Calculated properties

formula	symmetry	case	theory	remark	result
Gd3CuO6	P-1	-	r²SCAN+rVV10	-	elongation of the Wulff shape 1.04; flatness of the equilibrium crystal habit 1.19; Wulff area ratio A_{hkl}/A_total for the dominant form 31 %; area-averaged γ of the equilibrium crystal shape (ECS) 1.312 J/m2; formation energy of a 5 nm nanoparticle -2.878 eV atom⁻¹
Ba3SnS4	Pmm2, No. 25	under 2 GPa pressure	DFT (PBEsol)	-	lowest zone-centre optic mode frequency (negative when imaginary) 40.95 cm⁻¹
TiPd6Zn5	P2/m, No. 10	-	r2SCAN meta-GGA	-	11 component of the elastic stiffness tensor in Voigt notation 264 GPa; 12 component of the elastic stiffness tensor in Voigt notation 123 GPa; 13 component of the elastic stiffness tensor in Voigt notation 99.8 GPa; 22 component of the elastic stiffness tensor in Voigt notation 254 GPa; 23 component of the elastic stiffness tensor in Voigt notation 114 GPa; 33 component of the elastic stiffness tensor in Voigt notation 275 GPa
BaCa2Zn	P4mm, No. 99	-	r2SCAN meta-GGA	-	electric field gradient V_zz at Ba -6.39 ×10²¹ V/m²; asymmetry parameter of the electric field gradient at Ba 0.00; absolute value of eQV_zz/h at the barium nucleus 36.5 MHz; highest ν_NQR(Ba) 18.2 MHz
K2TaBiO6	Fm-3m, No. 225	-	rev-vdW-DF2	-	lowest zone-centre optic mode frequency (negative when imaginary) 53.52 cm⁻¹
LiMgPdSn-type TiFeCoAl	-	-	r2SCAN meta-GGA	-	Fröhlich polaron constant α of conduction electrons 0.159; electron polaron binding energy 7.2 meV; polaron mass for electrons 0.90 m_0; hole–LO-phonon Fröhlich coupling α_h 0.117; polaron binding energy for holes 5.4 meV; hole polaron effective mass 0.52 m_0
CoMnP2O7	P1	at 300 K	r²SCAN+U	-	frequency at which the normalised accumulated lattice thermal conductivity reaches 90% 366 cm⁻¹
chromium heminitride	P-31m, No. 162	300 K	r2SCAN meta-GGA	-	cubic-to-harmonic force ratio in percent at classical thermal displacements 18; 4ph percentage of the scattering rate of heat-carrying modes 16; 100 × κ_C/(κ_P + κ_C) 1
ScInF6	R-3, No. 148	-	r2SCAN meta-GGA	-	theoretical direct gap E_g^dir 6.91 eV
zircon-type yttrium vanadate	-	Y 3d5/2 core level	HSE06 hybrid DFT	-	core-electron binding energy (CEBE) measured from the VB top 153.27 eV
HfTi2Ir	Immm, No. 71	-	r2SCAN meta-GGA	-	44 component of the elastic stiffness tensor in Voigt notation 78.9 GPa; 55 component of the elastic stiffness tensor in Voigt notation 72.9 GPa; 66 component of the elastic stiffness tensor in Voigt notation 90.9 GPa
CuCr2(P2O7)2	P2_1/c, No. 14	-	r²SCAN+U	-	absolute value of eQV_zz/h at the chromium nucleus 5.09 MHz; highest ν_NQR(Cr) 2.57 MHz
ZnAl4As4S	R3m, No. 160	-	r2SCAN meta-GGA	-	m_h* (harmonic average over directions) 0.338 m_0; Voigt–Reuss–Hill shear modulus 42.77 GPa; polycrystalline Young's modulus (Hill) 107.8 GPa; C11 140.0 GPa; C12 46.13 GPa
silicon monotelluride	Cmc2_1, No. 36	sheet, 2-layer	SCAN+rVV10	-	cleavage energy E_cl 0.28 J/m2
Sr13Pd2	P-1, No. 2	-	r2SCAN meta-GGA	-	shortest Sr–Pd bond length 3.01 angstrom; minimum Sr–Sr interatomic distance 4.24 angstrom
C14 Laves phase TiCr2	-	biaxial ε_∥ = -0.75%, (10-10) plane	HSE06 hybrid DFT	-	theoretical bandgap 0.00 eV
MgZn3S4	I-42m	interstitial H	HSE06 hybrid DFT	-	(+/-) thermodynamic transition level above the valence band edge 2.30 eV; (+/-) thermodynamic transition level below the conduction band edge 1.31 eV
LiNiH3	Pm-3m	-	HSE06 with spin–orbit coupling	-	intrinsic conductivity per unit relaxation time (σ/τ) at T = 300 K 920 ×10¹⁸ per Ω m s; intrinsic conductivity per unit relaxation time (σ/τ) at T = 600 K 920 ×10¹⁸ per Ω m s; intrinsic conductivity per unit relaxation time (σ/τ) at T = 900 K 920 ×10¹⁸ per Ω m s
Cu2HfGa	Fm-3m, No. 225	spin-orbit: if heavy	Eliashberg theory (on r²SCAN's linear response, with PBEsol's spin-orbit correction)	-	isotropic Eliashberg T_c 0.3 K; T_c (anisotropic Eliashberg, r2SCAN, any SOC correction included) 0.3 K; dimensionless e-ph coupling constant 0.42; r2SCAN logarithmically averaged phonon energy ħω_log, with the spin-orbit coupling correction if any 9.6 meV; Sommerfeld coefficient γ (r2SCAN, SOC-corrected where applicable) 3.65 mJ/(mol K²); λ_L (clean limit) 40 nm
Mg3Au2Al7	R-3m, No. 166	-	r2SCAN meta-GGA	-	bulk elastic modulus 80 GPa
LaNiF7	P2_1/c, No. 14	-	r²SCAN+U	-	hull distance 0.0 meV atom⁻¹; crystallographic density D_x 4.32 g/cm3
Y2Rh	Fm-3m, No. 225	-	vdW-DF-C09	-	theoretical bandgap 0.00 eV
rutile GeO2	P42/mnm	Ga on Ge's site next to N on O's site	HSE06 hybrid DFT	Ga_Ge–N_O(+3) has rearranged away from the named sites	(3+/-) thermodynamic transition level above the valence band edge 1.14 eV; (3+/-) thermodynamic transition level below the conduction band edge 2.60 eV
Pd3Si	Pm-3m	on the lattice of Ni3Si	DFT (PBEsol)	-	electronic density of states near the Fermi level (within about 0.2 eV) 0.252 states/eV per atom; average electron speed at the Fermi level 3.450 10⁵ m/s
BaMgAu	P4/nmm	-	HISS	doubtful: it relaxed to a cell whose proportions differ from the given one's by over 8%	V/N 30.7 Å³ per atom
NaCe4S5	I4/m, No. 87	-	r2SCAN meta-GGA	-	cerium 5d occupation number per atom 2.0; cerium 4f occupation number per atom 1.2; occupied Ce 4f band centre relative to E_F -0.63 eV; sulfur 3p occupation number per atom 4.6; occupied S 3p band centre relative to E_F -4.38 eV
Pb2Cd2S3Te	Pm, No. 6	uniaxially strained by +1.5% along [010]	DFT (PBEsol)	-	lowest zone-centre optic mode frequency (negative when imaginary) 21.93 cm⁻¹; relative permittivity ε_r (electronic contribution, averaged over directions) 9.299; mean long-wavelength refractive index 3.049
LaNiZnAl	R3m, No. 160	-	r2SCAN meta-GGA	-	unscreened free-carrier plasma energy ħω_p 3.89 eV; lowest principal unscreened plasma frequency 3.01 eV; energy of the lowest plasmon mode 12.78 eV; plasmonic FOM (−Re ε/Im ε) at 633 nm 0.35; α_s (opaque sample) 40 %; visible transmittance T_vis at a film thickness of 10 nm 33 %
roquesite (copper indium disulfide)	-	(110)-oriented surface, top layer S, then CuIn	r2SCAN meta-GGA	-	direction-averaged surface stress (tensile positive) 0.1 N/m
SrAlSi	P4/nmm, No. 129	-	r2SCAN meta-GGA	-	electronic density of states near the Fermi level (within about 0.2 eV) 0.618 states/eV per atom; free-carrier plasma energy averaged over all directions 4.227 eV; Drude plasma frequency for light polarized in the basal plane 4.767 eV; Drude plasma energy ħω_p along the c axis 2.856 eV; product of resistivity and electron mean free path, averaged over directions 15.18 10⁻¹⁶ Ω m²; resistivity–mean free path product in the basal plane 12.37 10⁻¹⁶ Ω m²
A15 Nb3Ga (111)	-	-	DFT (PBEsol)	-	work function φ 3.92 eV
Fe5Al	Cmmm, No. 65	-	r2SCAN meta-GGA	-	volume dependence of the magnetic moment, ∂ln m/∂ln V 0.68; bulk modulus (K) 154 GPa